With HSE06, we obtain for RhZn<sub>2</sub>Al<sub>6</sub> [#189] a theoretical energy gap of 0.00 eV.

With HSE06 with spin–orbit coupling, we obtain for Ag<sub>2</sub>InAlSe<sub>4</sub> [#82] an intrinsic Seebeck coefficient at 900 K with DOS scattering of -858 μV K⁻¹.

With r²SCAN, we obtain for fluorite-type PtGa2 [Fm-3m] a pressure coefficient of the highest-frequency mode of 2.4 cm-1/GPa, a −∂ln ν/∂ln V for the topmost phonon mode of 2.00, a lowest mode gamma of vibrations at 50 cm-1 or higher of 2.0 and an incompressibility of 135 GPa.

With r2SCAN+rVV10, we obtain for Pm-3m TaIr<sub>3</sub> (100) deposited on Pa-3 PtP<sub>2</sub> (100) (remark: this method failed a lab check: work of separation) a work of separation of 4.53 J/m^2.

Calculations on Bi<sub>2</sub>CdGeO<sub>6</sub> [#60] with r²SCAN yield a maximum phonon wavenumber of 780 cm⁻¹ and a highest Γ-point LO phonon wavenumber of 780 cm⁻¹.

With AK13, we obtain for Sr<sub>2</sub>AlBiO<sub>6</sub> [#87] a conduction-band effective mass of 0.42 mₑ.

With r²SCAN, we obtain for Cr<sub>3</sub>NiPt<sub>12</sub> [#123] an average volume of chromium atoms by Bader partitioning of 9.4 Å3, an average volume of nickel atoms by Bader partitioning of 10.0 Å3 and an average volume of platinum atoms by Bader partitioning of 16.4 Å3.

With HSE06, we obtain for LiAl(SeO4)2 [C2] a theoretical energy gap of 6.09 eV.